Simulation summary

At the HSE06 level, Ba4O(O2)3 [C2/m] shows a conventional cell volume of 783.6 Å³ and a number of formula units Z of 4. At the r2SCAN+D3(BJ) level, Hf3SSe5 [R3] shows a unit-cell volume (hexagonal axes, Z = 3) of 665.5 Å³. According to PBEsol, rubidium palladium carbide (Rb2PdC2) [P-3m1] has a conventional cell volume of 129.2 Å³ and a number of atoms in the cell of 5. According to r2SCAN+rVV10, zirconium tantalum vanadium oxide (ZrTaVO7) [P2/c] has a volume of the unit cell (20 atoms) of 276.4 Å³. At the r²SCAN level, the Th-Pd compound Th2Pd [I4/mcm] shows a cell volume (Z = 4) of 319.4 Å³. According to r²SCAN, AgTi8P4S8 [R-3m] has a cell volume (hexagonal axes, Z = 3) of 1152 Å³. According to PBE, sodium cobalt fluoride (NaCoF3) [Cmcm] has a volume of the unit cell of 235.7 Å³ and a number of formula units Z of 4. At the r2SCAN+rVV10 level, chromium niobium telluride (CrNb2Te6) [C2/m] shows a unit cell volume (Z = 2) of 484.9 Å³.